DFT results

Crystal & Symmetry & Theory & Result \\
\hline
α-Ta$_{2}$C & P-3m1, #164 & rVV10 & cell volume (3 atoms) 42.70 Å³; volume per atom 14.23 Å³ \\
La3FeSb & P4mm & AM05 & cell volume 138.3 Å³; number of formula units Z 1 \\
SrMg$_{2}$As$_{2}$O$_{8}$ & R-3, #148 & hybrid DFT (HSE06) & cell volume (hexagonal axes, 39 atoms) 483.8 Å³; volume per atom 12.41 Å³ \\
Sr$_{2}$ZnSn$_{3}$ & P6$_{3}$/mmc, #194 & DFT (r2SCAN) & cell volume 365.4 Å³; number of atoms in the cell 12; volume per atom 30.45 Å³ \\
NaO$_{3}$Cl & P2$_{1}$/m, #11 & DFT (PBEsol) & cell volume 139.2 Å³; number of formula units Z 2; volume per atom 13.92 Å³ \\
V$_{4}$Mo$_{2}$Ge$_{3}$C$_{3}$ & P-6m2, #187 & DFT (r2SCAN) & cell volume 145.6 Å³; number of atoms in the cell 12; volume per atom 12.13 Å³ \\
Ca$_{2}$Zn$_{2}$AsS$_{2}$Cl & Imm2, #44 & DFT (PBEsol) & cell volume 346.2 Å³; number of atoms in the cell 16; volume per atom 21.64 Å³ \\
MgSc$_{5}$O$_{8}$ & F-43m, #216 & DFT (r2SCAN) & cell volume (Z = 4) 680.4 Å³ \\
Nb$_{2}$PtGa$_{3}$ & P6$_{3}$/mmc, #194 & DFT (PBEsol) & cell volume 183.2 Å³; number of atoms in the cell 12 \\
CsInCl$_{3}$ & I4/m, #87 & DFT (LDA) & cell volume (Z = 20) 2903 Å³ \\
Li$_{4}$OBr$_{2}$ & I4/mmm, #139 & DFT (r2SCAN) & cell volume (Z = 2) 210.3 Å³ \\
TaOCl$_{2}$ & P6/mmm, #191 & DFT (r2SCAN) & cell volume 723.4 Å³; number of atoms in the cell 24 \\
hexagonal CdS & - & hybrid DFT (HSE06) & cell volume 102.2 Å³; number of atoms in the cell 4; volume per atom 25.55 Å³ \\
CaTiAsBr & Pmm2, #25 & DFT (PBEsol) & cell volume (4 atoms) 90.05 Å³; volume per atom 22.51 Å³ \\
YInTeSe & R3m, #160 & r2SCAN+rVV10 & cell volume (hexagonal axes) 367.9 Å³; number of formula units Z 3 \\
SrSn$_{2}$O$_{3}$ & Pcca, #54 & DFT (r2SCAN) & cell volume (Z = 4) 568.3 Å³ \\
HfTaSi & P4/nmm & DFT (r2SCAN) & cell volume (Z = 2) 106.2 Å³ \\
NiCu$_{2}$Al & F-43m, #216 & DFT (PBEsol) & cell volume 184.7 Å³; number of atoms in the cell 16; volume per atom 11.55 Å³ \\
ordered Al$_{0.75}$In$_{0.25}$N & Pmmm, #47 & MACE-MPA-0+D3(BJ) (machine-learned potential) & cell volume 76.04 Å³; number of atoms in the cell 8 \\
CaFeCoC$_{2}$ & I-4m2, #119 & DFT (PBEsol) & cell volume (Z = 2) 112.7 Å³ \\
ZrS$_{2}$ & P-3m1, #164 & PBE+D3(BJ) & cell volume (3 atoms) 65.36 Å³ \\
In$_{2}$GaAlP$_{4}$ & R3m, #160 & r2SCAN+D3(BJ) & cell volume (hexagonal axes) 544.1 Å³; number of formula units Z 3 \\
PbMg$_{4}$SeTe$_{4}$ & I4/mmm, #139 & LAK & cell volume 560.3 Å³; number of formula units Z 2 \\
Ti$_{3}$C$_{2}$Ga & P6$_{3}$/mmc, #194 & DFT (PBEsol) & cell volume (Z = 2) 146.6 Å³ \\